Simulation summary

melt-quenched amorphous Ti–Nb–Bi–O (17.8 at.% Ti, 8.6 at.% Nb, 6.6 at.% Bi and 67 at.% O)
functional: r2SCAN+rVV10
remark: a learned potential made the glass
mean Born charge (Bi): 4.70 e
mean Born charge (Nb): 6.24 e
mean Born charge (O): -2.65 e
mean Born charge (Ti): 5.24 e

melt-quenched amorphous SbPTe (atomic ratio Sb:P:Te = 34:14:52)
functional: r2SCAN+rVV10
remark: a learned potential made the glass
mean Born charge (P): -0.44 e
mean Born charge (Sb): 3.30 e
mean Born charge (Te): -2.05 e

amorphous Si39Hf36Al25 oxide
functional: r2SCAN+rVV10
remark: a learned potential made the glass
mean Born charge (Al): 2.88 e
mean Born charge (Hf): 4.53 e
mean Born charge (O): -1.96 e
mean Born charge (Si): 3.39 e

amorphous Ga38Bi36Te26 oxide
functional: r2SCAN+rVV10
remark: a learned potential made the glass
mean Born charge (Bi): 4.09 e
mean Born charge (Ga): 3.06 e
mean Born charge (O): -2.26 e
mean Born charge (Te): 3.91 e

melt-quenched amorphous Hf–Ti–Sr–O (25.8 at.% Hf, 5.5 at.% Ti, 3.1 at.% Sr and 65.6 at.% O)
functional: r2SCAN+rVV10
remark: a learned potential made the glass
mean Born charge (Hf): 4.99 e
mean Born charge (O): -2.47 e
mean Born charge (Sr): 2.71 e
mean Born charge (Ti): 4.54 e

melt-quenched amorphous Ti–La–O (28.2 at.% Ti, 6.2 at.% La and 65.6 at.% O)
functional: r2SCAN+rVV10
remark: a learned potential made the glass
mean Born charge (La): 4.56 e
mean Born charge (O): -2.63 e
mean Born charge (Ti): 5.13 e

melt-quenched amorphous La–Al–Hf–O (23.1 at.% La, 12.2 at.% Al, 3.9 at.% Hf and 60.8 at.% O)
functional: r2SCAN+rVV10
remark: a learned potential made the glass
mean Born charge (Al): 2.66 e
mean Born charge (Hf): 4.56 e
mean Born charge (La): 4.03 e
mean Born charge (O): -2.36 e

melt-quenched amorphous Hf–La–O (22.4 at.% Hf, 13.1 at.% La and 64.5 at.% O)
functional: r2SCAN+rVV10
remark: a learned potential made the glass
mean Born charge (Hf): 4.84 e
mean Born charge (La): 4.25 e
mean Born charge (O): -2.55 e

amorphous Al53Hf29Si18 oxide
functional: r2SCAN+rVV10
remark: a learned potential made the glass
mean Born charge (Al): 2.89 e
mean Born charge (Hf): 4.58 e
mean Born charge (O): -1.99 e
mean Born charge (Si): 3.35 e

amorphous Ga37Zn29Sn21Al13 oxide
functional: r2SCAN+rVV10
remark: a learned potential made the glass
mean Born charge (Al): 2.81 e
mean Born charge (Ga): 2.96 e
mean Born charge (O): -1.99 e
mean Born charge (Sn): 3.90 e
mean Born charge (Zn): 2.11 e